pyrochlore LHO
functional: revPBE+D3
remark: the highest of several
LO phonon at Γ: 634 cm⁻¹